DFT results

When Gd3GaO (space group Pm-3m) is calculated with r2SCAN, harmonic, at constant volume, the r2SCAN harmonic phonon heat capacity at 298 K is 116.5 J/(mol K).
When Cu₃NiPt₂ (space group No. 47) is calculated with PBEsol+DMFT, the electronic specific-heat coefficient γ is 24.258 mJ/(mol K²).
We ran r²SCAN on As₃Ge₂Sc₆Te (space group No. 12) and found that its energy above the convex hull is 78 meV per atom, its cohesion energy is 4.84 eV/atom, its Fermi-level density of states is 0.29 per eV per atom, its band value of the electronic specific heat coefficient is 8.3 mJ/(mol K²), its mass density is 4.94 g cm⁻³ and its ΔH_f (incl. SOC) is -1.273 eV/atom.
We ran PBEsol+DMFT on NiSc₃Zn₂ (space group No. 164) (in the unit cell of Sc₃PtZn₂) and found that its electronic specific-heat coefficient γ is 10.830 mJ/(mol K²).
When CoPt₃ (space group No. 65) is calculated with r²SCAN, the energy above the convex hull is 25 meV per atom, the cohesion energy is 5.55 eV/atom, the Fermi-level density of states is 0.66 per eV per atom, the band value of the electronic specific heat coefficient is 6.24 mJ/(mol K²), the mass density is 18.38 g cm⁻³ and the ΔH_f (incl. SOC) is -0.095 eV/atom.
We ran PBEsol+DMFT on Co₄Ta (space group No. 87) and found that its electronic specific-heat coefficient γ is 38.840 mJ/(mol K²).
When γ-pearl ash (K2CO3) is calculated with r²SCAN, the vibrational contribution to the entropy at 50 K is 16.8 J/(mol K), the vibrational contribution to the entropy at 100 K is 54.0 J/(mol K), the vibrational contribution to the entropy at 200 K is 112.8 J/(mol K), the vibrational contribution to the entropy at 298 K is 153.0 J/(mol K), the vibrational contribution to the entropy at 600 K is 235.8 J/(mol K) and the vibrational contribution to the entropy at 1000 K is 305.4 J/(mol K). When K2CO3 (P21/c) is measured, the standard entropy is 155.5 J/(mol K) (monoclinic, 298 K).
When CrMnRuSi (space group F-43m) is calculated with r²SCAN, the energy above the convex hull is 0.0 meV per atom, the cohesion energy is 4.83 eV/atom, the Fermi-level density of states is 0.53 per eV per atom, the band value of the electronic specific heat coefficient is 4.96 mJ/(mol K²) and the mass density is 7.66 g cm⁻³.
When Ru₂Sb₂Y (space group No. 139) is calculated with PBEsol+DMFT, the electronic specific-heat coefficient γ is 6.945 mJ/(mol K²).
When Nb2S (space group P4/nmm) (+3% uniaxial strain along [110], other dimensions held) is calculated with PBEsol+DMFT, the electronic specific-heat coefficient γ is 5.769 mJ/(mol K²).
When Mn₂RhSe₄ (space group No. 8) is calculated with r²SCAN, the vibrational contribution to the entropy at 50 K is 29.4 J/(mol K), the vibrational contribution to the entropy at 100 K is 91.0 J/(mol K), the vibrational contribution to the entropy at 200 K is 188.3 J/(mol K), the vibrational contribution to the entropy at 298 K is 253.4 J/(mol K), the vibrational contribution to the entropy at 600 K is 372.4 J/(mol K) and the vibrational contribution to the entropy at 1000 K is 460.6 J/(mol K).
When AlTiZn (space group No. 187) is calculated with PBEsol+DMFT, the electronic specific-heat coefficient γ is 3.744 mJ/(mol K²).
When Ni4AuS8 (space group F-43m) is calculated with r²SCAN, the energy above the convex hull is 106 meV per atom, the cohesion energy is 3.81 eV/atom, the Fermi-level density of states is 0.46 per eV per atom, the band value of the electronic specific heat coefficient is 14.2 mJ/(mol K²), the mass density is 5.11 g cm⁻³ and the ΔH_f (incl. SOC) is -0.297 eV/atom.
When Sr4RhAu (space group P4/mmm) is calculated with r²SCAN, the energy above the convex hull is 28 meV per atom, the cohesion energy is 3.05 eV/atom, the Fermi-level density of states is 0.21 per eV per atom, the band value of the electronic specific heat coefficient is 2.94 mJ/(mol K²), the mass density is 5.24 g cm⁻³ and the ΔH_f (incl. SOC) is -0.378 eV/atom.
We ran r2SCAN, quasi-harmonic to first order, at constant pressure, with the electrons' part, if any on MnPd₂ (space group No. 62) and found that its heat capacity at constant pressure at 300 K (r2SCAN) is 73.8 J/(mol K).
When calcium aluminum pentahydride (CaAlH5) (space group No. 14) is calculated with r²SCAN, the C_V at 50 K is 9.8 J/(mol K), the C_V at 100 K is 28.0 J/(mol K), the C_V at 200 K is 52.5 J/(mol K), the C_V at 298 K is 74.2 J/(mol K), the C_V at 600 K is 123.2 J/(mol K) and the C_V at 1000 K is 151.2 J/(mol K).
When Fe₈Ru (space group No. 139) is calculated with PBEsol+DMFT, the electronic specific-heat coefficient γ is 69.633 mJ/(mol K²).
We ran r²SCAN on Pd4Cu3Zn2 (space group P-3m1) and found that its energy above the convex hull is 52 meV per atom, its cohesion energy is 3.77 eV/atom, its Fermi-level density of states is 0.31 per eV per atom, its band value of the electronic specific heat coefficient is 6.57 mJ/(mol K²) and its mass density is 10.31 g cm⁻³.
When AuScSnTe3 (space group Cmcm) is calculated with r2SCAN+rVV10, the energy above the convex hull is 88 meV per atom, the cohesion energy is 3.79 eV/atom, the Fermi-level density of states is 0.10 per eV per atom, the band value of the electronic specific heat coefficient is 1.44 mJ/(mol K²), the mass density is 7.37 g cm⁻³ and the ΔH_f (incl. SOC) is -0.616 eV/atom.
When the (001) surface of Ti2Ta2C3 (space group C2/m) (5.2 Å film) is calculated with PBEsol+DMFT, the electronic specific-heat coefficient γ is 18.529 mJ/(mol K²).
When paolovite (Pd₂Sn) is calculated with r2SCAN, quasi-harmonic to first order, at constant pressure, with the electrons' part, if any, the heat capacity at constant pressure at 300 K (r2SCAN) is 75.6 J/(mol K).
We ran r²SCAN on Co-doped Fe₃Sn₂ (Co on 4/12 Fe sites) (remark: it fails the test of stability) and found that its volume change relative to the constituent elements is -8.33 %, its formation enthalpy is -0.00486 eV/atom and its signed distance to the convex hull of competing phases (negative if stable) is 0.088 eV/atom.
We ran r²SCAN on AlGa₂Zr₅ (space group No. 140) and found that its energy above the convex hull is 53 meV per atom, its cohesion energy is 5.21 eV/atom, its Fermi-level density of states is 0.71 per eV per atom, its band value of the electronic specific heat coefficient is 13.52 mJ/(mol K²) and its mass density is 6.24 g cm⁻³.
We ran r²SCAN on Ni₂Sc₄Sn₅ (space group No. 10) and found that its energy above the convex hull is 72 meV per atom, its cohesion energy is 4.33 eV/atom, its Fermi-level density of states is 0.50 per eV per atom, its band value of the electronic specific heat coefficient is 13.1 mJ/(mol K²), its mass density is 6.54 g cm⁻³ and its ΔH_f (incl. SOC) is -0.536 eV/atom.